{"compound": "Li2TaVO6", "space_group": "P4/m", "method": "MACE-MPA-0 (machine-learned potential)", "unit cell volume [Å³]": 108.7, "number of formula units Z": 1}
{"compound": "LiZrGa2", "space_group": "P4/mmm", "method": "DFT-r2SCAN", "cell volume [Å³]": 66.72, "number of formula units Z": 1}
{"compound": "Mo2GaC MAX phase", "space_group": "P6_3/mmc", "method": "DFT-PBE", "cell volume V [Å³]": 107.2, "number of formula units Z": 2}
{"compound": "SrCaGe", "space_group": "Pnma", "method": "DFT-r2SCAN", "cell volume (Z = 4) [Å³]": 366.2}
{"compound": "Ca2Al3Sn", "space_group": "R-3m", "method": "DFT-r2SCAN", "cell volume V (hexagonal axes) [Å³]": 406.1, "number of atoms in the cell": 18, "volume per atom [Å³]": 22.56}
{"compound": "MnPtSb", "space_group": "F-43m", "method": "DFT-r2SCAN", "cell volume V (12 atoms) [Å³]": 239.8}
{"compound": "LuTe", "space_group": "P-6m2", "method": "DFT-PBEsol", "unit cell volume [Å³]": 53.33, "number of atoms in the cell": 2}
{"compound": "Ba2Ru2ZnSb4", "space_group": "P4/nmm", "method": "DFT-r2SCAN", "unit cell volume (18 atoms) [Å³]": 479.5, "volume per atom [Å³]": 26.64}
{"compound": "AgCd2AlS4", "space_group": "I-42m", "method": "DFT-r2SCAN", "volume of the unit cell (Z = 2) [Å³]": 372.2}
{"compound": "SrCa2SbO6", "space_group": "P1", "method": "DFT-r2SCAN", "unit cell volume [Å³]": 147.0, "number of atoms in the cell": 10}
{"compound": "IrAl5", "space_group": "I4/mcm", "method": "DFT-r2SCAN", "unit cell volume (24 atoms) [Å³]": 397.2, "volume per atom [Å³]": 16.55}
{"compound": "ZrAu3", "space_group": "Pmmn", "method": "SevenNet-0 (machine-learned potential)", "cell volume [Å³]": 150.7, "number of atoms in the cell": 8, "volume per atom [Å³]": 18.84}
{"compound": "MnCo", "space_group": "Pm-3m", "method": "PET-OMat-S (machine-learned potential)", "unit cell volume [Å³]": 23.17, "number of formula units Z": 1}
{"compound": "W2S3Se", "space_group": "P-3m1", "method": "PBE+D3(BJ)", "conventional cell volume (12 atoms) [Å³]": 216.0}
{"compound": "YScN2", "space_group": "C2/m", "method": "PET-OMAD-S (machine-learned potential)", "unit-cell volume [Å³]": 204.1, "number of atoms in the cell": 16}
{"compound": "C9H8MnO6", "space_group": "P2_1", "method": "r2SCAN+rVV10", "unit-cell volume [Å³]": 452.2, "number of formula units Z": 2, "volume per atom [Å³]": 9.420}
{"compound": "K2MgZrSe3S", "space_group": "Pm", "method": "DFT-r2SCAN", "unit-cell volume [Å³]": 203.6, "number of formula units Z": 1}
{"compound": "MgPb2Sn2Se5", "space_group": "R3m", "method": "DFT-PBEsol", "conventional cell volume (hexagonal axes, 30 atoms) [Å³]": 781.4, "volume per atom [Å³]": 26.05}
{"compound": "Sc4SbP2", "space_group": "Cmcm", "method": "DFT-r2SCAN", "unit cell volume [Å³]": 599.5, "number of atoms in the cell": 28}
{"compound": "H2GeMoO6", "space_group": "R-3", "method": "SevenNet-l3i5 (machine-learned potential)", "volume of the unit cell (hexagonal axes) [Å³]": 253.0, "number of formula units Z": 3, "volume per atom [Å³]": 8.434}
{"compound": "SrRu2S5", "space_group": "P2_1", "method": "DFT-r2SCAN", "unit cell volume (16 atoms) [Å³]": 310.4}
{"compound": "Ti5B4N3", "space_group": "P-3m1", "method": "DFT-PBE", "unit cell volume [Å³]": 109.0, "number of formula units Z": 1}
{"compound": "NaGaSiTe4", "space_group": "I-4", "method": "r2SCAN+rVV10", "cell volume V [Å³]": 485.2, "number of atoms in the cell": 14, "volume per atom [Å³]": 34.66}
{"compound": "Ta3Re3Co2B", "space_group": "P-62m", "method": "DFT-r2SCAN", "unit cell volume (Z = 1) [Å³]": 123.2, "volume per atom [Å³]": 13.69}